DFT results

crystal, space group, functional, total magnetic moment per atom [μB per atom]
V3(PO4)2, Cmce, r²SCAN+U, 0.00
Mg2As2O7·2H2O, "P21/c, #14", r²SCAN, 0.00